r2SCAN shifted to the HSE06 gap gives SrHfF6 in Fm-3m, cubic a long-wavelength index of refraction of 1.36, an electronic contribution to the dielectric constant of 1.84, a refractive index n (λ = 589 nm) of 1.36, an Abbe value of 88, a direct absorption onset at α = 1 μm⁻¹ of 9.68 eV and a calculated onset energy in excess of the band gap Eg of 0.39 eV.
r2SCAN+rVV10 shifted to the HSE06 gap predicts that C14H10Br2HgN4S2 in C2/c, monoclinic has a long-wavelength index of refraction of 1.88, an electronic contribution to the dielectric constant of 3.54, a refractive index n (λ = 589 nm) of 1.94, a double refraction at long wavelengths of 0.138, a birefringence (λ = 589 nm) of 0.169 and an Abbe value of 19.
r2SCAN shifted to the HSE06 gap + SOC predicts that CsTlCdBr4 in P21/m, monoclinic has a long-wavelength index of refraction of 1.92, an electronic contribution to the dielectric constant of 3.68, a refractive index n (λ = 589 nm) of 1.98, a double refraction at long wavelengths of 0.077, a birefringence (λ = 589 nm) of 0.087 and an Abbe value of 20.
r2SCAN shifted to the HSE06 gap + SOC predicts that Na2SrPbBr6 in R3 has a long-wavelength index of refraction of 1.87, an electronic contribution to the dielectric constant of 3.51, a refractive index n (λ = 589 nm) of 1.94, a double refraction at long wavelengths of 0.021, a birefringence (λ = 589 nm) of 0.024 and an Abbe value of 17.